Computed values

Formula  Space group  Theory  Remark  Result
Hf2S2SeTe  P3m1  r2SCAN+D3(BJ)  -  softest optical mode frequency at q = 0 (negative if unstable) 20.88 cm^-1
Rh6TaV  P4/mmm  PET-MAD-S 1.6 (machine-learned potential)  -  softest optical mode frequency at q = 0 (negative if unstable) 117.6 cm^-1
Sr3In3Ge2TaO14  P321  DFT-PBEsol  -  softest optical mode frequency at q = 0 (negative if unstable) -87.35 cm^-1; mean electronic dielectric constant ε_∞ 3.799; directionally averaged long-wavelength refractive index 1.949; optical birefringence (extraordinary minus ordinary) 0.122
GePtZr  F-43m  DFT-PBEsol  -  softest optical mode frequency at q = 0 (negative if unstable) 177.8 cm^-1; mean electronic dielectric constant ε_∞ 17.23; directionally averaged long-wavelength refractive index 4.151; optical birefringence (extraordinary minus ordinary) 0.000
PtSe  R3m  optB88-vdW  -  softest optical mode frequency at q = 0 (negative if unstable) 76.90 cm^-1
MnSnZn  P4/nmm  DFT-PBEsol  not the ground state  softest optical mode frequency at q = 0 (negative if unstable) 86.76 cm^-1
HgSSe3Zn3  Cm  PET-OMat-S (machine-learned potential)  -  softest optical mode frequency at q = 0 (negative if unstable) 29.17 cm^-1
AgAl4Ni2  R3m  EAM (force field)  doubtful: it relaxed to a cell whose proportions differ from the given one's by over 8%  softest optical mode frequency at q = 0 (negative if unstable) 43.67 cm^-1